{"formula": "BaGaSnZn₂", "sg": "I4mm", "xc": "GGA-PBEsol", "lowest Γ-point phonon frequency excluding acoustic modes (imaginary reported as negative) [cm-1]": 36.56, "ab-plane electron-phonon resistivity at room temperature [μΩ·cm]": 23.39, "ρ_ph(300 K) along c [μΩ·cm]": 27.18, "electron-phonon coupling constant λ": 0.483, "electron mean free path at room temperature [nm]": 7.879}
{"formula": "CuInS₂", "sg": "P3m1", "xc": "r²SCAN", "lowest Γ-point phonon frequency excluding acoustic modes (imaginary reported as negative) [cm-1]": 74.75}
{"formula": "Heusler Co₂MnSb", "sg": "Fm3̄m", "xc": "HSE", "theoretical band gap [eV]": 0.00}
{"formula": "O₆ScTaYb₂", "sg": "P2₁/c", "xc": "r²SCANh", "volume [Å3/atom]": 12.2}
{"formula": "CaGe₂MnRu", "sg": "I4̄m2", "case": "↑↑↓ spin order", "xc": "r²SCAN", "theoretical band gap [eV]": 0.00}
{"formula": "CrPd₂Pt", "sg": "P4/mmm", "xc": "r²SCAN", "Cr-site μ_spin magnitude (incl. SOC) [μB]": 3.37}
{"formula": "FeNbSi", "sg": "Pnma", "xc": "r²SCAN", "volume [Å3/atom]": 13.9}
{"formula": "IrSiTa", "sg": "F4̄3m", "case": "600 K", "xc": "r²SCAN", "phonon thermal conductivity (κ_ph) [W/mK]": 23, "lattice thermal conductivity without isotope scattering [W/mK]": 23, "κ_lat (grain size 100 nm) [W/mK]": 12, "phonon thermal diffusivity D_ph [mm²/s]": 9.9, "constant-volume volumetric heat capacity ρc_v [MJ/(m³ K)]": 2.34, "heat-capacity-weighted anharmonic linewidth-to-frequency ratio in percent": 0.62}
{"formula": "Au₅Mo", "sg": "P6̄2m", "case": "(0001)-plane biaxial strain: +1%", "xc": "GGA-PBEsol", "volume [Å3/atom]": 16.9}
{"formula": "CdGa₂Ti", "sg": "P4/mmm", "xc": "r²SCAN", "lowest Γ-point phonon frequency excluding acoustic modes (imaginary reported as negative) [cm-1]": 114.2}
{"formula": "β-Sn(101) slab", "sg": "I4₁/amd", "experiment": "Sn (β (white), I41/amd): work function = 4.42 eV (photoelectric)", "xc": "r²SCAN", "work function φ [eV]": 4.20}
{"formula": "Au₂HfSc₂", "sg": "P3̄m1", "xc": "HSE", "DOS within ~0.2 eV of E_F [states/eV per atom]": 0.539}
{"formula": "CuKS", "sg": "Pnma", "case": "V_S center", "xc": "r²SCAN+rVV10 with HSE06 band edges", "remark": "further charges may be stable", "zero-phonon line for electron capture in charge state +1 [eV]": 2.42, "Franck–Condon relaxation energy on electron trapping by the +1 charge state [eV]": 0.29, "average phonon energy for electron capture in charge state +1 [meV]": 23, "lower limit on the Huang–Rhys factor for electron capture by a center of charge +1": 12.6, "classical barrier for electron capture by multiphonon emission at a center of charge +1 [eV]": 3.87, "emission maximum assuming radiative electron capture by a center of charge +1 [eV]": 2.13}
{"formula": "OY₃Zr", "sg": "Pm3̄m", "xc": "LAK", "volume [Å3/atom]": 23.9}
{"formula": "Rh₃SbTe₅", "sg": "P2/m", "xc": "r²SCAN+rVV10", "volume [Å3/atom]": 23.5}
{"formula": "Ba₂IrNiO₆", "sg": "Fm3̄m", "xc": "HSE", "remark": "doubtful: two programs disagree under PBEsol", "minimum first-shell distance around O [Å]": 1.925, "maximum distance from O to its first-shell neighbors [Å]": 2.093}
{"formula": "CsLiOsCl6", "sg": "P312", "xc": "r²SCAN+rVV10", "principal component of the electric field gradient at the cesium site [×10²¹ V/m²]": -8.09, "η_Q(Cs)": 0.00, "unsigned quadrupole coupling constant (QCC) of Cs [MHz]": 0.671, "position of the highest-frequency peak in the cesium NQR spectrum [MHz]": 0.144, "η_Q(Li)": 0.00}
{"formula": "CaMgSe₂", "sg": "P4̄m2", "xc": "MS2", "theoretical band gap [eV]": 3.08}
{"formula": "F₂Na₂S₂Sn", "sg": "R3̄m", "xc": "r²SCAN", "volume [Å3/atom]": 19.5}
{"formula": "RuP₂(101)/CaCl₂(010) interface", "xc": "r²SCAN+rVV10", "ideal work of separation [J m-2]": 0.48, "shortest interfacial contact distance [Å]": 2.52, "interface dipole [eV]": -0.68}
{"formula": "cubic O₃W", "case": "conduction-band electrons", "xc": "HSE06+SOC", "maximum power factor divided by relaxation time at room temperature [×10¹⁰ W/(m K² s)]": 23, "maximum power factor divided by relaxation time at 600 K [×10¹⁰ W/(m K² s)]": 62, "maximum power factor divided by relaxation time at 900 K [×10¹⁰ W/(m K² s)]": 100}
{"formula": "CaPtO₃(010)/RbTbSe₂(0001) interface", "xc": "r²SCAN+rVV10 with HSE06 band edges", "remark": "4f levels left out", "VBO (CaPtO₃ − RbTbSe₂) [eV]": 0.388, "CBO (CaPtO₃ − RbTbSe₂) [eV]": 0.958}
{"formula": "Au₄V", "sg": "Fmmm", "xc": "r²SCAN", "a [Å]": 4.067, "lattice parameter b [Å]": 4.078, "cell length c [Å]": 20.48}
{"formula": "Nb3Ni6Al2", "sg": "Im-3m", "xc": "r²SCAN", "bare conduction-electron plasma energy E_p [eV]": 3.47, "lowest plasmon excitation energy [eV]": 16.22, "localized surface plasmon resonance quality factor −ε_1/ε_2 at 633 nm": 0.05, "solar-weighted absorptance of an optically thick sample [%]": 36, "luminous transmittance of a 10 nm thick film [%]": 15, "average interband dielectric loss factor ε″ over the 800–2500 nm band": 48}
{"formula": "AgO₆Pb₂Te", "sg": "R3", "xc": "r²SCAN", "principal component of the electric field gradient at the silver site [×10²¹ V/m²]": 3.79, "η_Q(Ag)": 0.00, "principal component of the electric field gradient at the tellurium site [×10²¹ V/m²]": 2.21, "η_Q(Te)": 0.00}
{"formula": "WAlS4", "sg": "Cmmm", "xc": "GGA-PBEsol", "lowest Γ-point phonon frequency excluding acoustic modes (imaginary reported as negative) [cm-1]": -137.7}
{"formula": "C₂LiN₃", "sg": "Cmcm", "xc": "r²SCAN+D3(BJ)", "ΔE_f [eV atom⁻¹]": -0.16}
{"formula": "Cl₆NpSn", "sg": "R3̄", "xc": "r²SCAN+U", "Np-site μ_spin magnitude (incl. SOC) [μB]": 2.74, "net spin magnetic moment including spin–orbit interaction [μB per formula unit]": 2.87}
{"formula": "A15 SiV₃", "sg": "Pm3̄n", "xc": "r²SCAN", "DOS within ~0.4 eV of E_F [states/eV per atom]": 1.181}
{"formula": "NaLiNiH4", "sg": "I4mm", "xc": "r²SCAN", "ΔE_f [eV atom⁻¹]": -0.29}
{"formula": "monazite-type BiO₄P", "sg": "P2₁/c", "case": "conduction-band electrons", "xc": "HSE06+SOC", "Seebeck coefficient (1e+18 cm⁻³ doping, 900 K) [μV/K]": -739, "Seebeck coefficient (1e+19 cm⁻³ doping, 900 K) [μV/K]": -541, "Seebeck coefficient (1e+20 cm⁻³ doping, 900 K) [μV/K]": -344, "Seebeck coefficient (1e+21 cm⁻³ doping, 900 K) [μV/K]": -156}
{"formula": "Al₈Co₂Rh", "sg": "Immm", "xc": "r²SCAN", "single-crystal elastic constant C11 [GPa]": 259, "single-crystal elastic constant C12 [GPa]": 113, "single-crystal elastic constant C13 [GPa]": 98.9, "single-crystal elastic constant C22 [GPa]": 169, "single-crystal elastic constant C23 [GPa]": 115, "single-crystal elastic constant C33 [GPa]": 234}